Simulation summary

At the HSE06 level, intermetallic ZrIr2Ni [P4/mmm] shows a frequency of the lowest Γ-point optical mode (negative values denote imaginary frequencies) of 140.0 cm⁻¹.
According to r²SCAN with HSE06 band edges, N replacing O (NO) in lithium uranium oxide Li4UO5 [I4/m] (2b position, fractional coordinates 0, 0, 0.5) has an ε(+1/0) − Ev of 1.05 eV, an Ec − ε(+1/0) of 2.98 eV, an ε(0/−1) − Ev of 1.66 eV and an Ec − ε(0/−1) of 2.37 eV.
According to HSE06, negative charge carriers (e⁻) in dysprosium oxide [P-3m1] has a Seebeck coefficient (1e+18 cm⁻³ doping, 300 K) of -517 μV K⁻¹, a Seebeck coefficient (1e+19 cm⁻³ doping, 300 K) of -321 μV K⁻¹, a Seebeck coefficient (1e+20 cm⁻³ doping, 300 K) of -142 μV K⁻¹ and a Seebeck coefficient (1e+21 cm⁻³ doping, 300 K) of -65 μV K⁻¹.
At the HSE06 level, CsCeTeS [P-6m2] shows a theoretical bandgap energy of 2.26 eV.
According to r²SCAN shifted to the HSE06 gap with spin–orbit coupling, the cesium lithium iodide CsLi2I3 [P-4m2] has a threshold energy for direct absorption of 1 per micrometer of 4.96 eV, a theoretical offset of the absorption onset above the band gap of 0.10 eV, a threshold energy for direct absorption of 10 per micrometer of 5.69 eV, a direct contribution to the absorption coefficient at 589 nm of 0.00 per μm and an ideal solar cell efficiency for a 0.5 μm thick absorber with direct absorption only of 0.0 %.
According to r²SCAN with HSE06 band edges, Cl replacing O (ClO) in lithium copper oxide LiCuO [I4/mmm] has an ε(+1/0) − Ev of 1.19 eV, an Ec − ε(+1/0) of 1.11 eV, an ε(0/−1) − Ev of 1.79 eV and an Ec − ε(0/−1) of 0.50 eV.
At the PBEsol+D3 level, InAl2As2Sb [P3m1] shows a me* of 0.06 m_0.
At the r2SCAN level, the praseodymium palladium silicide PrPd2Si2 [I4/mmm] shows a heat of formation of -0.96 eV atom⁻¹.
According to PET-OMat-S (machine-learned potential), A15 V3Pb has a frequency of the lowest Γ-point optical mode (negative values denote imaginary frequencies) of 65.95 cm⁻¹.
According to r²SCAN+D4, In3Al3NP5 [P3m1] (uniaxial [1-100] strain of +1%) has an average volume per atom of 21.2 Å^3/atom.
According to HSE06, intermetallic HfIrPdIn [F-43m] has an average volume per atom of 17.3 Å^3/atom.
At the r²SCAN+rVV10 level, the rubidium terbium sulfide RbTbS2 [R-3m] (T = 300 K) shows a 50% thermal conductivity accumulation frequency of 57 cm⁻¹ and a 90% thermal conductivity accumulation frequency of 106 cm⁻¹.